Q: What does PBEsol give for Pt2CuAg5 (space group I4/mmm)?
A: The unit-cell volume (16 atoms) is 248.6 Å³.

Q: What does PBEsol give for ScYN2 (space group Cmmm)?
A: The volume of the conventional unit cell is 307.3 Å³ and the number of formula units Z is 6.

Q: What does r2SCAN+rVV10 give for anatase-type ZrO2?
A: The conventional cell volume (12 atoms) is 171.3 Å³ and the volume per atom is 14.28 Å³.

Task: estimate the optB88-vdW result for Sn2S3Te (space group Pm).
Answer: volume of the unit cell 158.4 Å³ and number of atoms in the cell 6

Q: What does PET-MAD-S 1.6+D3(BJ) (machine-learned potential) give for zinc-blende AlP?
A: The unit cell volume is 162.0 Å³ and the number of atoms in the cell is 8.

Task: estimate the PBE result for Li2Sn2O5 (space group Ccc2).
Answer: unit-cell volume 569.5 Å³ and number of atoms in the cell 36

Q: What does r2SCAN+rVV10 give for MgTe3 (space group Im-3m)?
A: The unit-cell volume is 235.0 Å³, the number of formula units Z is 2 and the volume per atom is 29.37 Å³.

Q: What does PBE give for Cs2SiTe4 (space group P-1)?
A: The cell volume is 660.5 Å³ and the number of atoms in the cell is 14.

Q: What does r2SCAN give for WRuRhPt (space group Pmmm)?
A: The unit cell volume is 57.64 Å³ and the number of formula units Z is 1.

Q: What does r2SCAN give for Ag2PSe4 (space group I-42m)?
A: The volume of the conventional unit cell is 379.5 Å³ and the number of atoms in the cell is 14.

Task: estimate the r2SCAN result for Li2CdCl4 (space group P4_122).
Answer: unit cell volume 602.6 Å³, number of formula units Z 4 and volume per atom 21.52 Å³

Q: What does HSE06+D3(BJ) give for Hf2TiSe6 (space group R-3)?
A: The unit cell volume (hexagonal axes) is 603.6 Å³ and the number of formula units Z is 3.

Q: What does r2SCAN+rVV10 give for CsBrCl4 (space group C2/m)?
A: The conventional cell volume (Z = 2) is 381.4 Å³.

Task: estimate the r2SCAN result for Y2InN (space group Cmcm).
Answer: cell volume 328.5 Å³ and number of formula units Z 4

Q: What does r2SCAN give for CsRbLiBi (space group P21/m)?
A: The unit-cell volume is 347.8 Å³, the number of atoms in the cell is 8 and the volume per atom is 43.47 Å³.

Q: What does r2SCAN give for rhombohedral BiAlO3?
A: The unit cell volume (hexagonal axes) is 333.3 Å³ and the number of atoms in the cell is 30.

Q: What does MACE-MPA-0+D3(BJ) (machine-learned potential) give for Cs2NaFeF6 (space group Fm-3m)?
A: The cell volume is 699.9 Å³, the number of atoms in the cell is 40 and the volume per atom is 17.50 Å³.

Task: estimate the PBEsol result for RbNbO3 (space group Pm-3m).
Answer: volume of the unit cell (5 atoms) 65.25 Å³

Q: What does MACE-MPA-0 (machine-learned potential) give for CrAu2 (space group Pnma) (remark: not the ground state)?
A: The cell volume V is 208.1 Å³ and the number of atoms in the cell is 12.

Task: estimate the MACE-MPA-0 (machine-learned potential) result for AgGaSe2 (space group Pmn2_1).
Answer: unit cell volume 211.0 Å³ and number of atoms in the cell 8

Task: estimate the SevenNet-l3i5 (machine-learned potential) result for Co2NiSi6 (space group I4/mmm).
Answer: cell volume V 232.5 Å³ and number of formula units Z 2

Task: estimate the r2SCAN result for YLuTaNbO8 (space group P2).
Answer: cell volume V (Z = 1) 144.9 Å³ and volume per atom 12.07 Å³

Q: What does PET-OMat-S (machine-learned potential) give for MgSiP2 (space group Pna2_1)?
A: The volume of the conventional unit cell is 340.9 Å³ and the number of atoms in the cell is 16.

Task: estimate the OFR2 result for Al3S4 (space group C2/m).
Answer: conventional cell volume 243.6 Å³ and number of formula units Z 2

Task: estimate the r2SCAN result for LiSrH2I (space group P4/nmm).
Answer: unit cell volume 218.7 Å³, number of atoms in the cell 10 and volume per atom 21.87 Å³

Task: estimate the PET-OMat-S (machine-learned potential) result for TlCu2InCl6 (space group R-3).
Answer: unit-cell volume (hexagonal axes, 30 atoms) 861.7 Å³

Task: estimate the BEEF-vdW result for RhPdNi2Sn2 (space group P4mm).
Answer: cell volume V (6 atoms) 97.68 Å³ and volume per atom 16.28 Å³

Task: estimate the MACE-MPA-0 (machine-learned potential) result for Pb5S3Te2 (space group R-3m).
Answer: unit cell volume (hexagonal axes) 910.9 Å³ and number of formula units Z 3

Q: What does PET-MAD-S 1.6 (machine-learned potential) give for InGaPAs (space group Pmm2)?
A: The volume of the conventional unit cell is 96.81 Å³ and the number of formula units Z is 1.

Task: estimate the r2SCAN result for KPbSb (space group P6_3mc).
Answer: unit cell volume (6 atoms) 230.0 Å³

Task: estimate the PBE result for Re3Si4As3 (space group Im-3m).
Answer: cell volume V (40 atoms) 666.4 Å³

Task: estimate the PBE result for Li3AuO2 (space group R-3c).
Answer: cell volume V (hexagonal axes, 36 atoms) 431.6 Å³